a calculation of effective masses (r2SCAN on HSE06's structure, without spin-orbit coupling) gives TiPdBa2O6 (Fm-3m, cubic) an average effective mass of holes of 3.719 m₀, an electron DOS mass of 3.697 m₀, an electron effective mass in the lightest direction of 0.38 m₀, a maximum directional electron effective mass of 0.38 m₀, an energy of the next band above the CBM at the same k-point, relative to the CBM of 0.00 eV and a hole density-of-states effective mass of 13.97 m₀. r2SCAN+rVV10, averaged at 300 K gives HfSeI2 (Pnma, orthorhombic) an average effective mass of holes of 0.967 m₀.